Simulation summary

Calculations on tetragonal BiO8P2Y [I-4m2, tetragonal] with r2SCAN meta-GGA yield an electric field gradient (EFG) Vzz at yttrium nuclei of -5.05 ×10²¹ V/m², a (Vxx − Vyy)/Vzz at the Y site of 0.00, an electric field gradient (EFG) Vzz at bismuth nuclei of -12.2 ×10²¹ V/m², a (Vxx − Vyy)/Vzz at the Bi site of 0.00, an unsigned quadrupole coupling constant (QCC) of Bi of 125 MHz and a highest nuclear quadrupole resonance frequency of bismuth of 20.8 MHz.
Calculations on VRh4Pt3 [I4/mmm] with r2SCAN meta-GGA yield an electric field gradient (EFG) Vzz at vanadium nuclei of -0.59 ×10²¹ V/m², a (Vxx − Vyy)/Vzz at the V site of 0.00, an unsigned quadrupole coupling constant (QCC) of V of 0.739 MHz, a highest nuclear quadrupole resonance frequency of vanadium of 0.158 MHz and an electric field gradient (EFG) Vzz at rhodium nuclei of -1.05 ×10²¹ V/m².
Calculations on Ca5Rh3 [P63/mcm] with r2SCAN meta-GGA yield an electric field gradient (EFG) Vzz at rhodium nuclei of -6.45 ×10²¹ V/m² and a (Vxx − Vyy)/Vzz at the Rh site of 0.53.
Calculations on Sr2Ni3Sn5 [Ibam] with r2SCAN meta-GGA yield an electric field gradient (EFG) Vzz at strontium nuclei of 1.42 ×10²¹ V/m², a (Vxx − Vyy)/Vzz at the Sr site of 0.26, an unsigned quadrupole coupling constant (QCC) of Sr of 10.5 MHz and a highest nuclear quadrupole resonance frequency of strontium of 1.74 MHz.
With r2SCAN meta-GGA, we obtain for orthorhombic Ce2N5TiZr [Cmc21, orthorhombic] an electric field gradient (EFG) Vzz at zirconium nuclei of 5.61 ×10²¹ V/m², a (Vxx − Vyy)/Vzz at the Zr site of 0.02, an unsigned quadrupole coupling constant (QCC) of Zr of 23.9 MHz, a highest nuclear quadrupole resonance frequency of zirconium of 7.16 MHz, an electric field gradient (EFG) Vzz at titanium nuclei of 3.81 ×10²¹ V/m² and a (Vxx − Vyy)/Vzz at the Ti site of 0.57.
Calculations on monoclinic BaTe4Th [C2/m, monoclinic] with r²SCAN+rVV10 yield an electric field gradient (EFG) Vzz at barium nuclei of 2.79 ×10²¹ V/m², a (Vxx − Vyy)/Vzz at the Ba site of 0.62, an unsigned quadrupole coupling constant (QCC) of Ba of 15.9 MHz, a highest nuclear quadrupole resonance frequency of barium of 8.46 MHz, an electric field gradient (EFG) Vzz at thorium nuclei of 9.98 ×10²¹ V/m² and a (Vxx − Vyy)/Vzz at the Th site of 0.97.
Calculations on orthorhombic GaMg3Rh3 [Cmmm, orthorhombic] with r2SCAN meta-GGA yield an electric field gradient (EFG) Vzz at gallium nuclei of 5.05 ×10²¹ V/m², a (Vxx − Vyy)/Vzz at the Ga site of 0.51, an unsigned quadrupole coupling constant (QCC) of Ga of 20.9 MHz and a highest nuclear quadrupole resonance frequency of gallium of 10.9 MHz.
With r2SCAN meta-GGA, we obtain for tetragonal Ca2Cu3IrSn4 [P-4m2, tetragonal] an electric field gradient (EFG) Vzz at calcium nuclei of -0.52 ×10²¹ V/m², a (Vxx − Vyy)/Vzz at the Ca site of 0.21, an unsigned quadrupole coupling constant (QCC) of Ca of 0.512 MHz and a highest nuclear quadrupole resonance frequency of calcium of 0.109 MHz.
Calculations on orthorhombic La3Rh4Zn4 [Immm, orthorhombic] with r2SCAN meta-GGA yield an electric field gradient (EFG) Vzz at zinc nuclei of -1.68 ×10²¹ V/m², a (Vxx − Vyy)/Vzz at the Zn site of 0.68, an unsigned quadrupole coupling constant (QCC) of Zn of 4.95 MHz and a highest nuclear quadrupole resonance frequency of zinc of 1.38 MHz.
Calculations on rhombohedral B2HfO6Sr [R-3, rhombohedral] with r2SCAN meta-GGA yield an electric field gradient (EFG) Vzz at oxygen nuclei of -5.58 ×10²¹ V/m², a (Vxx − Vyy)/Vzz at the O site of 0.98, an unsigned quadrupole coupling constant (QCC) of O of 3.46 MHz and a highest nuclear quadrupole resonance frequency of oxygen of 0.918 MHz.
Calculations on orthorhombic As2InK3 [Ibam, orthorhombic] with r²SCAN+rVV10 yield an electric field gradient (EFG) Vzz at indium nuclei of 0.56 ×10²¹ V/m², a (Vxx − Vyy)/Vzz at the In site of 0.81, an unsigned quadrupole coupling constant (QCC) of In of 10.5 MHz, a highest nuclear quadrupole resonance frequency of indium of 1.65 MHz, an electric field gradient (EFG) Vzz at arsenic nuclei of -16.2 ×10²¹ V/m² and a (Vxx − Vyy)/Vzz at the As site of 0.03.
With r2SCAN meta-GGA, we obtain for CoPd5Se [P4/mmm] an electric field gradient (EFG) Vzz at cobalt nuclei of -1.27 ×10²¹ V/m², a (Vxx − Vyy)/Vzz at the Co site of 0.00, an unsigned quadrupole coupling constant (QCC) of Co of 12.9 MHz, a highest nuclear quadrupole resonance frequency of cobalt of 2.76 MHz, an electric field gradient (EFG) Vzz at selenium nuclei of 0.73 ×10²¹ V/m² and a (Vxx − Vyy)/Vzz at the Se site of 0.00.
Calculations on hexagonal Cu2Ga2YZr [P-6m2, hexagonal] with r2SCAN meta-GGA yield an electric field gradient (EFG) Vzz at yttrium nuclei of -6.76 ×10²¹ V/m², a (Vxx − Vyy)/Vzz at the Y site of 0.00, an electric field gradient (EFG) Vzz at zirconium nuclei of -1.86 ×10²¹ V/m², a (Vxx − Vyy)/Vzz at the Zr site of 0.00, an unsigned quadrupole coupling constant (QCC) of Zr of 7.90 MHz and a highest nuclear quadrupole resonance frequency of zirconium of 2.37 MHz.
Calculations on hexagonal GeN2SnTi4 [P-6m2, hexagonal] with r2SCAN meta-GGA yield an electric field gradient (EFG) Vzz at nitrogen nuclei of 0.04 ×10²¹ V/m².
With r²SCAN+rVV10, we obtain for monoclinic C13H15O4P [P21, monoclinic] an electric field gradient (EFG) Vzz at phosphorus nuclei of 4.35 ×10²¹ V/m² and a (Vxx − Vyy)/Vzz at the P site of 0.90.
With r2SCAN meta-GGA, we obtain for tetragonal Pt2RhTi [P4/mmm, tetragonal] an electric field gradient (EFG) Vzz at titanium nuclei of 0.14 ×10²¹ V/m², a (Vxx − Vyy)/Vzz at the Ti site of 0.00, an unsigned quadrupole coupling constant (QCC) of Ti of 0.837 MHz, a highest nuclear quadrupole resonance frequency of titanium of 0.179 MHz, an electric field gradient (EFG) Vzz at rhodium nuclei of -3.07 ×10²¹ V/m² and a (Vxx − Vyy)/Vzz at the Rh site of 0.00.
With r²SCAN+rVV10, we obtain for tetragonal PbSe5Sr4 [I4/m, tetragonal] an electric field gradient (EFG) Vzz at strontium nuclei of -0.27 ×10²¹ V/m², a (Vxx − Vyy)/Vzz at the Sr site of 0.73, an unsigned quadrupole coupling constant (QCC) of Sr of 1.96 MHz, a highest nuclear quadrupole resonance frequency of strontium of 0.311 MHz, an electric field gradient (EFG) Vzz at lead nuclei of -2.75 ×10²¹ V/m² and a (Vxx − Vyy)/Vzz at the Pb site of 0.00.
With r²SCAN+U+rVV10, we obtain for orthorhombic Br6MoRb2Tl [Pmmn, orthorhombic] an electric field gradient (EFG) Vzz at rubidium nuclei of 1.53 ×10²¹ V/m², a (Vxx − Vyy)/Vzz at the Rb site of 0.76, an unsigned quadrupole coupling constant (QCC) of Rb of 4.93 MHz, a highest nuclear quadrupole resonance frequency of rubidium of 2.69 MHz, an electric field gradient (EFG) Vzz at thallium nuclei of 3.75 ×10²¹ V/m² and a (Vxx − Vyy)/Vzz at the Tl site of 0.81.
Calculations on CaMg4Sn5 [P4/mmm] with r2SCAN meta-GGA yield an electric field gradient (EFG) Vzz at calcium nuclei of -0.65 ×10²¹ V/m², a (Vxx − Vyy)/Vzz at the Ca site of 0.00, an unsigned quadrupole coupling constant (QCC) of Ca of 0.639 MHz and a highest nuclear quadrupole resonance frequency of calcium of 0.137 MHz.
Calculations on trigonal AgCl6NpRb [P-31c, trigonal] with r²SCAN+U yield an electric field gradient (EFG) Vzz at chlorine nuclei of -4.88 ×10²¹ V/m², a (Vxx − Vyy)/Vzz at the Cl site of 0.63, an unsigned quadrupole coupling constant (QCC) of Cl of 9.64 MHz and a highest nuclear quadrupole resonance frequency of chlorine of 5.13 MHz.
Calculations on triclinic C15H9BrMnN3O3 [P-1, triclinic] with r²SCAN+rVV10 yield an electric field gradient (EFG) Vzz at manganese nuclei of 4.28 ×10²¹ V/m², a (Vxx − Vyy)/Vzz at the Mn site of 0.49, an unsigned quadrupole coupling constant (QCC) of Mn of 34.1 MHz, a highest nuclear quadrupole resonance frequency of manganese of 9.82 MHz, an electric field gradient (EFG) Vzz at bromine nuclei of 26.4 ×10²¹ V/m² and a (Vxx − Vyy)/Vzz at the Br site of 0.11.
With r2SCAN meta-GGA, we obtain for hexagonal NiPb3Y5 [P63/mcm, hexagonal] an electric field gradient (EFG) Vzz at nickel nuclei of -2.26 ×10²¹ V/m², a (Vxx − Vyy)/Vzz at the Ni site of 0.00, an unsigned quadrupole coupling constant (QCC) of Ni of 8.85 MHz, a highest nuclear quadrupole resonance frequency of nickel of 4.42 MHz, an electric field gradient (EFG) Vzz at lead nuclei of 29.5 ×10²¹ V/m² and a (Vxx − Vyy)/Vzz at the Pb site of 0.28.
With r2SCAN meta-GGA, we obtain for Sc8Ge3SiTe4 [R-3m] an electric field gradient (EFG) Vzz at silicon nuclei of 0.05 ×10²¹ V/m² and a (Vxx − Vyy)/Vzz at the Si site of 0.00.
Calculations on tetragonal La8Sb5Se [I-4, tetragonal] with r²SCAN+rVV10 yield an electric field gradient (EFG) Vzz at selenium nuclei of 6.36 ×10²¹ V/m² and a (Vxx − Vyy)/Vzz at the Se site of 0.00.